Calculated properties

Calculations on ZnBeSi2N4 (I-4) with r2SCAN yield a pressure derivative of the highest zone-centre vibrational frequency of 4.52 cm⁻¹ per GPa, a mode Grüneisen parameter of the highest-frequency zone-center phonon of 1.13, a pressure-induced shift rate of the highest-frequency Raman peak of 4.52 cm⁻¹ per GPa, a γ$_{min}$ for Γ-point modes with ω > 50 cm⁻¹ of 0.44, a bulk modulus under hydrostatic pressure of 224 GPa and a highest Γ-point phonon frequency without LO–TO splitting of 895 cm⁻¹.